Calculated properties

## ordered AgInTe0.5Se1.5 (001) surface in C2, no. 5, Se-terminated, with In beneath, from the bulk band edges
r2SCAN+rVV10 results
CBM depth below vacuum: 5.22 eV

## KBrO4 (001) surface in Pnma, no. 62, O-terminated, with O and K beneath, from the bulk band edges
HSE06 results
CBM depth below vacuum: 3.58 eV

## RbInP2O7 (110) surface in P21/c, no. 14, O-terminated, with half a plane of Rb2O2 and Rb beneath, from the bulk band edges
r²SCAN results
CBM depth below vacuum: 2.16 eV

## marcasite-type RuAs2 (101) surface, As-terminated, with Ru beneath, from the bulk band edges
HSE06 results
CBM depth below vacuum: 4.13 eV

## YAgW2O8 (010) surface in C2/m, no. 12, Y-terminated, with 2 O and W beneath, from the bulk band edges
HSE06 results
CBM depth below vacuum: 1.52 eV

## Ga3B2P3Sb2 (11-20) surface in R3m, no. 160, 3.8 Å thin film
r²SCAN results
CBM depth below vacuum: 3.91 eV

## cristobalite-type BAsO4 (112) surface, O-terminated, with BAs beneath, from the bulk band edges
HSE06 results
CBM depth below vacuum: 4.94 eV

## KScO2 (0001) surface in R-3m, no. 166, terminated by half a plane of K, with O beneath, from the bulk band edges
r²SCAN results
remark: The ionisation energy lies outside the usual range, so it may be wrong; The electron affinity lies outside the usual range, so it may be wrong
CBM depth below vacuum: -3.09 eV

## SrGeO3 (110) surface in Pm-3m, no. 221, terminated by half a plane of O, with SrGeO beneath, from the bulk band edges
HSE06 results
CBM depth below vacuum: 6.12 eV

## stannite Cu2CdSnTe4 (001) surface, terminated by half a plane of Cu, with 2 Te beneath, from the bulk band edges
HSE06 results
CBM depth below vacuum: 4.27 eV

## FeN (331) surface in F-43m, no. 216, terminated by half a plane of Fe, with half a plane of N and Fe beneath, from the bulk band edges
r²SCAN results
CBM depth below vacuum: 4.08 eV

## Ca3Mo2O7 in Cc, (110) surface, ending in O (out of CaO) over Ca (out of CaO) and MoO3, from the bulk band edges
r2SCAN+U results
CBM depth below vacuum: 2.50 eV